We ran r2SCAN on BaHOBr in P63mc, hexagonal and found that its lowest Γ-point phonon frequency excluding acoustic modes (imaginary reported as negative) is 23.63 cm-1, its mean high-frequency relative permittivity is 2.842, its directionally averaged long-wavelength refractive index is 1.686 and its birefringence n_∥ − n_⊥ relative to the optic axis is 0.002.

When ordered CoAlSn0.5Si0.5 in Imma, orthorhombic is calculated with PBEsol, the lowest Γ-point phonon frequency excluding acoustic modes (imaginary reported as negative) is 101.9 cm-1.

We ran HSE06 on ordered Mg0.6Zn0.4Se in I-4m2, tetragonal and found that its lowest Γ-point phonon frequency excluding acoustic modes (imaginary reported as negative) is 50.79 cm-1.

When TiIrRuSn in I-4m2, tetragonal is calculated with HSE06, the lowest Γ-point phonon frequency excluding acoustic modes (imaginary reported as negative) is 135.0 cm-1.

When AuCuSb in F-43m, cubic (on the lattice of AuSnSb) is calculated with LDA, the lowest Γ-point phonon frequency excluding acoustic modes (imaginary reported as negative) is -36.80 cm-1.

We ran r2SCAN on NiB in Pnma and found that its lowest Γ-point phonon frequency excluding acoustic modes (imaginary reported as negative) is 174.8 cm-1.

We ran PBEsol on BaZn4GeSi2 in P4/mmm and found that its lowest Γ-point phonon frequency excluding acoustic modes (imaginary reported as negative) is 41.00 cm-1, its phonon-limited in-plane resistivity ρ_ab at 300 K is 28.18 μΩ cm, its phonon-induced electrical resistivity in the c direction at 300 K is 33.83 μΩ cm, its λ is 0.360 and its mean free path of electrons at 300 K is 9.004 nm.

We ran GFN1-xTB (tight binding) on ScAl4As5 in I-4 and found that its lowest Γ-point phonon frequency excluding acoustic modes (imaginary reported as negative) is 39.18 cm-1.

When ε-indium sulfide (-0.5% biaxial strain in the (10-10) plane) is calculated with PET-MAD-S 1.6+D3(BJ) (machine-learned potential), the lowest Γ-point phonon frequency excluding acoustic modes (imaginary reported as negative) is 65.09 cm-1.

When HfZrSe2Te2 in C2/m (-1.6% biaxial strain in the (100) plane) is calculated with r2SCAN+D3(BJ), the lowest Γ-point phonon frequency excluding acoustic modes (imaginary reported as negative) is 63.98 cm-1.

When MoMn3Ge2C2 in P3m1, trigonal is calculated with r2SCAN, the lowest Γ-point phonon frequency excluding acoustic modes (imaginary reported as negative) is 91.00 cm-1.

When Pt2InGa in P4/mmm is calculated with MACE-MPA-0 (machine-learned potential), the lowest Γ-point phonon frequency excluding acoustic modes (imaginary reported as negative) is 30.29 cm-1.

When ScMo5 in C2/m, monoclinic (-1.5% biaxial strain in the (001) plane) is calculated with r2SCAN, the lowest Γ-point phonon frequency excluding acoustic modes (imaginary reported as negative) is 147.1 cm-1.

When osmium tetroxide in I-42m, tetragonal (at 4 GPa) is calculated with HSE06+D3, the lowest Γ-point phonon frequency excluding acoustic modes (imaginary reported as negative) is 138.7 cm-1.

When Cs2Te5 in C2/m, monoclinic is calculated with r2SCAN, the lowest Γ-point phonon frequency excluding acoustic modes (imaginary reported as negative) is 32.77 cm-1.

When sodium gallate in R-3m, rhombohedral (+1% biaxial strain in the (0001) plane) is calculated with PBEsol, the lowest Γ-point phonon frequency excluding acoustic modes (imaginary reported as negative) is 166.4 cm-1, the mean high-frequency relative permittivity is 3.606, the directionally averaged long-wavelength refractive index is 1.899 and the birefringence n_∥ − n_⊥ relative to the optic axis is -0.203.

We ran r2SCAN on ZnVO3 in Cmcm and found that its lowest Γ-point phonon frequency excluding acoustic modes (imaginary reported as negative) is 80.98 cm-1.

We ran MACE-MPA-0 (machine-learned potential) on In4AlGaAs4Sb2 in P1, triclinic and found that its lowest Γ-point phonon frequency excluding acoustic modes (imaginary reported as negative) is 41.27 cm-1.

When cadmium stannate in C2/m, monoclinic is calculated with SevenNet-l3i5+D3(BJ) (machine-learned potential), the lowest Γ-point phonon frequency excluding acoustic modes (imaginary reported as negative) is 68.59 cm-1.

We ran PET-OMAD-S (machine-learned potential) on Sr2IrPt3Al4 in P-4m2, tetragonal and found that its lowest Γ-point phonon frequency excluding acoustic modes (imaginary reported as negative) is 54.19 cm-1.

When Y3FeSb in Pm-3m is calculated with HSEsol, the lowest Γ-point phonon frequency excluding acoustic modes (imaginary reported as negative) is 79.62 cm-1.

When AuSbO4 in C2/c, monoclinic is calculated with rVV10, the lowest Γ-point phonon frequency excluding acoustic modes (imaginary reported as negative) is 85.07 cm-1.

When MgZr3N in Pmmm, orthorhombic (at 4 GPa) is calculated with PBEsol, the lowest Γ-point phonon frequency excluding acoustic modes (imaginary reported as negative) is 134.2 cm-1.

We ran r2SCAN on YNi2SiP in I4mm, tetragonal and found that its lowest Γ-point phonon frequency excluding acoustic modes (imaginary reported as negative) is 150.6 cm-1.